DFT results

Q: What does Stillinger-Weber (force field) give for Cd4ZnHgS6 (P1)?
A: The unit cell volume is 288.1 Å³ and the number of atoms in the cell is 12.

Q: What does PET-OMat-S (machine-learned potential) give for MgGePb2N4 (Aem2)?
A: The unit cell volume is 503.2 Å³ and the number of atoms in the cell is 32.

Task: estimate the HSEsol result for In15SbTe8Se16 (#8).
Answer: unit cell volume 2707 Å³ and number of atoms in the cell 80

Q: What does MACE-MPA-0 (machine-learned potential) give for Pb2AlBiO6 (#225)?
A: The unit cell volume (Z = 4) is 537.7 Å³.

Task: estimate the r2SCAN result for ZrTi3Ge4Si4 (#5).
Answer: unit cell volume 373.5 Å³, number of atoms in the cell 24 and volume per atom 15.56 Å³

Q: What does r2SCAN+rVV10 give for HfTi5Te2 (P-4m2)?
A: The unit cell volume is 144.2 Å³, the number of atoms in the cell is 8 and the volume per atom is 18.02 Å³.

Task: estimate the PET-OMat-S (machine-learned potential) result for Sn7C (#38).
Answer: unit cell volume (Z = 2) 489.3 Å³

Task: estimate the optB88-vdW result for Pb4CdS3Se2 (#107).
Answer: unit cell volume (Z = 2) 559.6 Å³ and volume per atom 27.98 Å³

Task: estimate the PBEsol result for Au2Pd3 (#71).
Answer: unit cell volume 154.5 Å³ and number of atoms in the cell 10

Task: estimate the HSEsol result for Ru5NiCu4 (#156) (remark: doubtful).
Answer: unit cell volume 126.0 Å³, number of formula units Z 1 and volume per atom 12.60 Å³

Q: What does PBE+D3(BJ) give for rock salt cesium fluoride (#225)?
A: The unit cell volume is 225.6 Å³ and the number of formula units Z is 4.

Q: What does rigid-ion Morse (force field) give for BCT-zinc(II) oxide?
A: The unit cell volume (8 atoms) is 97.16 Å³.

Task: estimate the r2SCAN+rVV10 result for calcium diantimonide (CaSb2) (#12).
Answer: unit cell volume 368.5 Å³ and number of formula units Z 4

Task: estimate the PBE+D3(BJ) result for NbWS4 (Cm).
Answer: unit cell volume 213.2 Å³, number of formula units Z 2 and volume per atom 17.77 Å³

Task: estimate the PBEsol result for Co3Fe (#59).
Answer: unit cell volume 84.71 Å³ and number of atoms in the cell 8

Q: What does r2SCAN+rVV10 give for Sr3Cu2Sc2O5S2 (#139)?
A: The unit cell volume (Z = 2) is 423.9 Å³.

Q: What does PBEsol give for HfVCSi (R3m)?
A: The unit cell volume (hexagonal axes, 12 atoms) is 159.2 Å³ and the volume per atom is 13.27 Å³.

Task: estimate the r2SCAN result for BaSrWO5 (Pnma).
Answer: unit cell volume (32 atoms) 461.4 Å³

Task: estimate the PBE result for half-Heusler ErPdSb.
Answer: unit cell volume 282.6 Å³, number of atoms in the cell 12 and volume per atom 23.55 Å³

Q: What does PBEsol give for SbInO3 (#161)?
A: The unit cell volume (hexagonal axes) is 450.8 Å³ and the number of formula units Z is 6.

Q: What does PET-OMat-S (machine-learned potential) give for CuTaGe (I4/mmm)?
A: The unit cell volume (12 atoms) is 178.9 Å³.

Task: estimate the r2SCAN+rVV10 result for K3SeF (#221).
Answer: unit cell volume 129.2 Å³, number of atoms in the cell 5 and volume per atom 25.84 Å³

Q: What does r2SCAN give for Ag2BeSiSe4 (#82)?
A: The unit cell volume is 357.3 Å³ and the number of atoms in the cell is 16.

Task: estimate the PBEsol result for Ti2VS3 (#182).
Answer: unit cell volume (12 atoms) 165.8 Å³